First-principles data

Pt3Pb2Se2 in R-3m, start: HSE06; G0W0 from HSE06 with spin-orbit coupling; energy margin of the topological classification (G0W0) 0.16 eV